Calculated properties

Compound, Symmetry, Functional, K/μ, Longitudinal acoustic velocity [km/s], Transverse sound velocity [km/s], Debye sound velocity vD [km/s], Debye characteristic temperature [K], Glass limit of κ_lat [W/m-K]
CuSnS2O8, #2, DFT (r2SCAN), 2.14, 4.79, 2.57, 2.87, 375, 1.1